DFT results

Rh3Ti2Zn (P4/mmm)
functional: r2SCAN
interband ε_2 averaged over 800–2500 nm: 31